Calculations on CuAu-ordered CuInS2 with DFT (r2SCAN) yield a vibrational free energy at 50 K of 34 meV atom⁻¹, a vibrational free energy at 100 K of 30 meV atom⁻¹, a vibrational free energy at 200 K of 11 meV atom⁻¹, a vibrational free energy at 298 K of -19 meV atom⁻¹, a vibrational free energy at 600 K of -152 meV atom⁻¹ and a vibrational free energy at 1000 K of -387 meV atom⁻¹. With DFT (r2SCAN), we obtain for BiCu6O8 (Fm-3m) a vibrational free energy at 50 K of 60 meV atom⁻¹, a vibrational free energy at 100 K of 58 meV atom⁻¹, a vibrational free energy at 200 K of 49 meV atom⁻¹, a vibrational free energy at 298 K of 31 meV atom⁻¹, a vibrational free energy at 600 K of -60 meV atom⁻¹ and a vibrational free energy at 1000 K of -237 meV atom⁻¹. With DFT (r2SCAN), we obtain for Nb4CrSi3 (I4/mcm) a vibrational free energy at 50 K of 46 meV atom⁻¹, a vibrational free energy at 100 K of 44 meV atom⁻¹, a vibrational free energy at 200 K of 33 meV atom⁻¹, a vibrational free energy at 298 K of 12 meV atom⁻¹, a vibrational free energy at 600 K of -91 meV atom⁻¹ and a vibrational free energy at 1000 K of -287 meV atom⁻¹. Calculations on WMoSe3S (P-6m2) with r2SCAN+rVV10 yield a vibrational free energy at 50 K of 41 meV atom⁻¹, a vibrational free energy at 100 K of 38 meV atom⁻¹, a vibrational free energy at 200 K of 24 meV atom⁻¹, a vibrational free energy at 298 K of 0.0 meV atom⁻¹, a vibrational free energy at 600 K of -114 meV atom⁻¹ and a vibrational free energy at 1000 K of -325 meV atom⁻¹. With DFT (r2SCAN), we obtain for CuSi2P3 (Imm2) a vibrational free energy at 50 K of 56 meV atom⁻¹, a vibrational free energy at 100 K of 55 meV atom⁻¹, a vibrational free energy at 200 K of 45 meV atom⁻¹, a vibrational free energy at 298 K of 26 meV atom⁻¹, a vibrational free energy at 600 K of -68 meV atom⁻¹ and a vibrational free energy at 1000 K of -249 meV atom⁻¹. With DFT (r2SCAN), we obtain for Ag2PdPt3S8 (P2/m) a vibrational free energy at 50 K of 41 meV atom⁻¹, a vibrational free energy at 100 K of 37 meV atom⁻¹, a vibrational free energy at 200 K of 21 meV atom⁻¹, a vibrational free energy at 298 K of -4 meV atom⁻¹, a vibrational free energy at 600 K of -124 meV atom⁻¹ and a vibrational free energy at 1000 K of -340 meV atom⁻¹. Calculations on Ag3(SO4)F (P-43m) with DFT (r2SCAN) yield a vibrational free energy at 50 K of 60 meV atom⁻¹, a vibrational free energy at 100 K of 55 meV atom⁻¹, a vibrational free energy at 200 K of 34 meV atom⁻¹, a vibrational free energy at 298 K of 5 meV atom⁻¹, a vibrational free energy at 600 K of -120 meV atom⁻¹ and a vibrational free energy at 1000 K of -341 meV atom⁻¹. Calculations on YSb3S6 (P21/m) with r2SCAN+rVV10 yield a vibrational free energy at 50 K of 33 meV atom⁻¹, a vibrational free energy at 100 K of 29 meV atom⁻¹, a vibrational free energy at 200 K of 9 meV atom⁻¹, a vibrational free energy at 298 K of -21 meV atom⁻¹, a vibrational free energy at 600 K of -155 meV atom⁻¹ and a vibrational free energy at 1000 K of -392 meV atom⁻¹. With DFT (r2SCAN), we obtain for Ba3Er4O9 (R32) a vibrational free energy at 50 K of 46 meV atom⁻¹, a vibrational free energy at 100 K of 43 meV atom⁻¹, a vibrational free energy at 200 K of 27 meV atom⁻¹, a vibrational free energy at 298 K of 1 meV atom⁻¹, a vibrational free energy at 600 K of -116 meV atom⁻¹ and a vibrational free energy at 1000 K of -329 meV atom⁻¹. Calculations on C10H20CaN2O8S2 (P-1) with r2SCAN+rVV10 yield a vibrational free energy at 50 K of 211 meV atom⁻¹, a vibrational free energy at 100 K of 210 meV atom⁻¹, a vibrational free energy at 200 K of 204 meV atom⁻¹, a vibrational free energy at 298 K of 195 meV atom⁻¹, a vibrational free energy at 600 K of 147 meV atom⁻¹ and a vibrational free energy at 1000 K of 46 meV atom⁻¹. Calculations on CaCuSb (P63/mmc) with DFT (r2SCAN) yield a vibrational free energy at 50 K of 24 meV atom⁻¹, a vibrational free energy at 100 K of 19 meV atom⁻¹, a vibrational free energy at 200 K of -5 meV atom⁻¹, a vibrational free energy at 298 K of -39 meV atom⁻¹, a vibrational free energy at 600 K of -190 meV atom⁻¹ and a vibrational free energy at 1000 K of -450 meV atom⁻¹. Calculations on MoCr2Si6 (C222) with DFT (r2SCAN) yield a vibrational free energy at 50 K of 59 meV atom⁻¹, a vibrational free energy at 100 K of 58 meV atom⁻¹, a vibrational free energy at 200 K of 51 meV atom⁻¹, a vibrational free energy at 298 K of 37 meV atom⁻¹, a vibrational free energy at 600 K of -47 meV atom⁻¹ and a vibrational free energy at 1000 K of -214 meV atom⁻¹.